| compound | symmetry | functional | result |
|---|---|---|---|
| CsSCN | Pnma | PBE | conventional cell volume 461.6 Å³; number of formula units Z 4 |
| L21 Ni2MnSn | - | r²SCAN | unit cell volume (Z = 4) 218.1 Å³ |
| monoclinic TiMnSe4 | C2/m | rVV10 | cell volume V (12 atoms) 262.3 Å³; volume per atom 21.86 Å³ |
| AgCu3In2 | P3m1 | PBEsol | volume of the conventional unit cell (Z = 1) 96.99 Å³ |